Simulation summary

YNi5Al7 (Imm2) / r²SCAN / bulk elastic modulus: 141 GPa
LuCmSe3 (No. 63) / r²SCAN+rVV10 / lutetium 5d occupation number per atom: 1.9 / lutetium 4f occupation number per atom: 14 / centroid of the occupied Lu 4f PDOS (E_VBM = 0): -4.71 eV / Cm 6d orbital occupancy per atom: 1.9 / Cm 5f orbital occupancy per atom: 7.1 / centre of the filled Cm 5f band with respect to the valence band maximum: -3.29 eV